Task: estimate the r2SCAN+rVV10 result for Sc(SH)S in Cmc21.
Answer: mean Bader charge on scandium atoms 1.89 e, mean Bader charge on hydrogen atoms 0.04 e and mean Bader charge on sulfur atoms -0.96 e

Task: estimate the HSE06, of the electrons alone, at long wavelengths result for CaTa$_3$ON$_5$ in No. 144.
Answer: refraction index 2.814 and double refraction 0.151

Task: estimate the r2SCAN meta-GGA result for La$_4$Ru$_2$Rh in No. 43.
Answer: La–Ru nearest-neighbor distance 2.49 Å and La–Rh nearest-neighbor distance 2.90 Å

Task: estimate the r2SCAN meta-GGA result for Rh4GeTe3 in Cmcm.
Answer: net magnetic moment μ 0.00 μ_B/atom

Task: estimate the r2SCAN + SOC result for electrons in Pd2Si in P-62m (remark: The undoped crystal's own electrons and holes change the coefficient by 10 μV/K or more up to 10²¹ per cm³ at 300 K, up to 10²¹ at 600 K and up to 10²¹ at 900 K, and the second set's often at heavier doping and lower temperature too. Those values, of which some even have their sign reversed, hang on the overlap, and on giving electrons and holes the same relaxation time. HSE06 gives these bands no gap).
Answer: S (300 K, doping 1e+18 cm⁻³) 5 μV K⁻¹, S (300 K, doping 1e+19 cm⁻³) 5 μV K⁻¹, S (300 K, doping 1e+20 cm⁻³) 5 μV K⁻¹ and S (300 K, doping 1e+21 cm⁻³) 6 μV K⁻¹

Q: What does r2SCAN meta-GGA give for Ca$_5$SeS$_4$ in No. 12?
A: The wavenumber of the most intense infrared band is 223 cm^-1, the infrared intensity I$_{IR}$ of the strongest IR-active phonon is 1175 km/mol, the total infrared intensity is 4190 km/mol and the frequency of the highest polar LO mode is 338 cm^-1.

Task: estimate the DFT (PBEsol) result for MgZn$_2$WP$_4$ in No. 121.
Answer: volume 21.0 Å³ per atom

Q: What does r2SCAN meta-GGA give for a random alloy of Hf2Ge0.75Si0.25 in I4/mcm?
A: The volume is 19.0 Å³ per atom.

Q: What does r2SCAN+rVV10 give for CsAgZrS$_3$ in No. 11?
A: The EFG V$_{zz}$ (Cs) is -7.58 ×10²¹ V/m², the asymmetry parameter η of the Cs EFG tensor is 0.95, the magnitude of the Cs quadrupole coupling constant is 0.628 MHz, the highest pure quadrupole resonance frequency of cesium is 0.122 MHz, the EFG V$_{zz}$ (Ag) is -0.85 ×10²¹ V/m² and the asymmetry parameter η of the Ag EFG tensor is 0.32.

Task: estimate the r2SCAN meta-GGA result for AuAlSn in No. 129.
Answer: modulus of elasticity in shear 18.7 GPa, elastic modulus 52.5 GPa, Poisson coefficient 0.40, ρ 8.84 g cm⁻³, bulk modulus B 86.5 GPa and A^U 0.65

Q: What does r2SCAN+U give for Y$_2$NiRhO$_6$ in No. 14?
A: The saturation magnetic polarisation J$_s$ is 0.10 T and the spin polarization at the Fermi level is 100 %.

Q: What does r2SCAN meta-GGA give for MnFePt$_6$ in No. 123?
A: The density of states at the Fermi energy is 0.62 per eV per atom.

Q: What does HSE06 hybrid DFT give for a (110) surface slab of GdPdBi (approximately 12 Å thick, with Y on the outermost Gd sites)?
A: The work function is 3.65 eV.

Q: What does r2SCAN meta-GGA give for Sc$_4$MnGa$_3$ in No. 166?
A: The density of states at the Fermi energy is 0.70 per eV per atom.

Task: estimate the r2SCAN meta-GGA result for Rb$_2$BaO$_2$ in No. 14.
Answer: net magnetic moment μ 0.00 μ_B/atom

Task: estimate the r2SCAN meta-GGA result for LiH$_2$PO$_3$ (lithium dihydrogen phosphite) in No. 33 (calculated at 300 K).
Answer: 100 × F$_{cubic}$/F$_{harmonic}$ at classical thermal displacements 16